DFT results

With r2SCAN+rVV10, we obtain for C12H36Br2P4Tc in I-42m, no. 121 a cell volume of 1047 Å³ and a number of atoms in the cell of 110.

With PBE+D3(BJ), we obtain for CdHgS2 in P3m1 a cell volume (4 atoms) of 103.7 Å³.

Calculations on Ca8Mo15O32W in C2, no. 5 with r2SCAN+U yield a cell volume (112 atoms) of 1528 Å³.

With PBEsol, we obtain for AuBr2Cu in R-3m, no. 166 a cell volume (hexagonal axes) of 243.0 Å³ and a number of atoms in the cell of 12.

With PBEsol, we obtain for AuCd2GaS4 in I-42m, no. 121 a cell volume (Z = 2) of 364.9 Å³.

With r²SCAN, we obtain for SrCu2Cd(CN)6 in P1 a cell volume (16 atoms) of 330.2 Å³.

Calculations on AlO4V in Cmcm, no. 63 with PBEsol+U yield a cell volume (Z = 4) of 261.9 Å³.

Calculations on iridarsenite (As2Ir) with r²SCAN yield a cell volume (Z = 4) of 211.7 Å³ and a volume per atom of 17.64 Å³.

Calculations on CsGaO2 in Cmmm with r²SCAN yield a cell volume of 1716 Å³ and a number of atoms in the cell of 80.

Calculations on NbS3Se5Sn3 in P3m1, no. 156 with rev-vdW-DF2 yield a cell volume of 287.8 Å³, a number of formula units Z of 1 and a volume per atom of 23.98 Å³.

With r²SCAN, we obtain for cubic CTa a cell volume of 89.16 Å³ and a number of atoms in the cell of 8.

Calculations on YSc2TiN4 in I4/mmm with r²SCAN yield a cell volume (Z = 2) of 186.6 Å³ and a volume per atom of 11.66 Å³.

With vdW-DF3-opt2, we obtain for RbKCl2 in R-3m a cell volume (hexagonal axes, 12 atoms) of 389.0 Å³ and a volume per atom of 32.42 Å³.

Calculations on LiMg2 in C2/c, no. 15 with PET-OMAD-S (machine-learned potential) yield a cell volume of 253.8 Å³ and a number of atoms in the cell of 12.

With r²SCAN, we obtain for As2In3P in I-4m2, no. 119 a cell volume (12 atoms) of 330.5 Å³.

With r2SCAN+U, we obtain for Fe17O32Rb13 in R3, no. 146 a cell volume (hexagonal axes) of 3203 Å³ and a number of atoms in the cell of 186.

With r2SCAN+D3(BJ), we obtain for SSe in C2, no. 5 a cell volume of 218.0 Å³ and a number of formula units Z of 4.

Calculations on CaCdPH in P63mc with MACE-MPA-0 (machine-learned potential) yield a cell volume of 154.0 Å³ and a number of formula units Z of 2.

With MACE-MPA-0+D3(BJ) (machine-learned potential), we obtain for Ag2BrI in P4mm a cell volume of 112.2 Å³, a number of formula units Z of 1 and a volume per atom of 28.06 Å³.

Calculations on T′-La2PdO4 in I4/mmm with PET-OMat-S (machine-learned potential) yield a cell volume (14 atoms) of 211.5 Å³.

Calculations on CaNiAsH2 in P63/mmc with r²SCAN yield a cell volume of 119.4 Å³, a number of atoms in the cell of 10 and a volume per atom of 11.94 Å³.

Calculations on SSe3SnZr in P3m1, no. 156 with rVV10 yield a cell volume (Z = 1) of 155.5 Å³.

Calculations on KLi2P in Pmmn with HSE06 yield a cell volume of 172.2 Å³ and a number of atoms in the cell of 8.

With r²SCAN, we obtain for Ca2Ir3O9 in Im-3 a cell volume (Z = 4) of 786.8 Å³ and a volume per atom of 14.05 Å³.